Simulation summary

Compound  Symmetry  Case  Method  Remark  Result
orthorhombic Au$_6$LiAg  Cmmm  -  vdW-DF-cx  -  density of states N(E) averaged over approximately E$_F$ ± 0.2 eV 0.275 states/eV per atom
tetragonal In$_2$SbP  I$\bar{4}$2d  -  r2SCAN+rVV10  -  ΔE$_{hull}$ 22 meV/atom; atomization energy per atom 3.16 eV per atom; ρ 5.35 g cm⁻³; ΔE$_f$ with SOC -0.256 eV per atom
monoclinic Cu$_2$In$_2$SiS$_6$  Cc  n-type conduction  HSE06 with spin–orbit coupling  -  Seebeck coefficient at 600 K and a carrier concentration of 1e+18 cm⁻³ -407 μV K⁻¹; Seebeck coefficient at 600 K and a carrier concentration of 1e+19 cm⁻³ -217 μV K⁻¹; Seebeck coefficient at 600 K and a carrier concentration of 1e+20 cm⁻³ -75 μV K⁻¹
monoclinic MgGeS$_3$  C2/m  -  r2SCAN+rVV10  -  theoretical E$_g$^dir 2.08 eV
orthorhombic Au$_2$In$_2$Bi  Cmc2$_1$  -  DFT (PBEsol)  -  min. optical phonon freq. at Γ (imag. as negative) 27.88 cm^-1
monoclinic La$_6$Sb$_3$As$_2$Te  C2/m  -  r2SCAN+rVV10  -  barycentre of the filled part of the Te 5s band referenced to the Fermi energy -11.90 eV; number of electrons in occupied 5p states per Te atom 4.4; barycentre of the filled part of the Te 5p band referenced to the Fermi energy -3.68 eV
Sc3AlB4  Pmmm  -  r2SCAN meta-GGA  -  optical absorption per unit volume of a small spherical particle in water between 400 and 700 nm 15 μm²/μm³; optical absorption per unit volume of a small spherical particle in water between 700 and 1350 nm 8.1 μm²/μm³
Nb6NiRu  I4/mmm  -  r2SCAN meta-GGA  -  reflectance at 450 nm 59 %; reflectance at 550 nm 66 %; reflectance at 633 nm 67 %; reflectance at 650 nm 67 %
Im-3m W(110) on P21/c Ca3WO6(010)  -  -  r2SCAN+rVV10 with HSE06 band edges  this method failed a lab check: a barrier's change between two metals on one substrate  n-type Schottky barrier height 0.438 eV; p-type Schottky barrier height 4.18 eV
PtAsP  P213  electrons  r2SCAN with spin–orbit coupling  The undoped crystal's own electrons and holes change the coefficient by 10 μV/K or more up to 10¹⁹ per cm³ at 900 K, and the second set's often at heavier doping and lower temperature too. Those values hang on the gap, and on giving electrons and holes the same relaxation time. r2SCAN usually makes a gap too narrow. HSE06 gives these bands a gap of 1.10 eV  peak thermoelectric power factor per relaxation time at 300 K 16 ×10¹⁰ W/(m K² s); peak thermoelectric power factor per relaxation time at 600 K 50 ×10¹⁰ W/(m K² s); peak thermoelectric power factor per relaxation time at 900 K 92 ×10¹⁰ W/(m K² s)
MgSc2S4  Fd-3m  holes  r2SCAN with spin–orbit coupling  -  Seebeck coefficient at 600 K and a carrier concentration of 1e+18 cm⁻³ 687 μV K⁻¹; Seebeck coefficient at 600 K and a carrier concentration of 1e+19 cm⁻³ 489 μV K⁻¹; Seebeck coefficient at 600 K and a carrier concentration of 1e+20 cm⁻³ 296 μV K⁻¹; Seebeck coefficient at 600 K and a carrier concentration of 1e+21 cm⁻³ 131 μV K⁻¹
cubic PbS(110) on monoclinic InTaO$_4$(110), fit 2  -  -  r2SCAN+rVV10  -  interface separation energy 0.690 J/m²; minimum interfacial distance 2.41 Å; interface dipole potential step ΔV -0.342 eV